Calculated properties

PBEsol+D3 run on Mg4S3Te [P3m1] finished: conventional cell volume = 198.3 Å³, number of formula units Z = 1
DFT (r2SCAN) run on tetragonal lithium palladium germanide (Li2PdGe2) [I41/amd] finished: volume of the unit cell = 316.6 Å³, number of atoms in the cell = 20, volume per atom = 15.83 Å³
DFT (r2SCAN) run on HfFe4Al8 [I4/mmm] finished: conventional cell volume (26 atoms) = 363.5 Å³, volume per atom = 13.98 Å³
PET-OMat-S (machine-learned potential) run on rhombohedral Al3As3GaSb [R3m] finished: unit cell volume (hexagonal axes) = 604.6 Å³, number of formula units Z = 3